Simulation summary

1. In$_{3}$Ga$_{4}$PAs$_{6}$ (Cm, No. 8): DFT (r2SCAN) softest optical mode frequency at q = 0 (negative if unstable) 49.64 cm⁻¹
2. C8H10KNO6S (P-1): r2SCAN+rVV10 electric field gradient V$_{zz}$ at K -0.65 ×10²¹ V/m², η of the EFG at K 0.47, K quadrupolar coupling constant C$_{Q}$ (absolute value) 0.947 MHz, K NQR frequency ν$_{NQR}$ (highest line) 0.490 MHz, electric field gradient V$_{zz}$ at N -6.17 ×10²¹ V/m², η of the EFG at N 0.52
3. Si$_{73}$O$_{9}$H$_{18}$ glass (mass density 2.255 g cm⁻³): r2SCAN+rVV10 (remark: a learned potential made the glass) Young's modulus (Y) 94.355 GPa, mean coordination number 3.779, average bond length d$_{avg}$ 2.251 angstrom, formation energy -0.161 eV per atom, P 2.764 GPa
4. platinum dioxide (Cmce, No. 64): r2SCAN+rVV10 mean atomic volume 11.9 Å³ per atom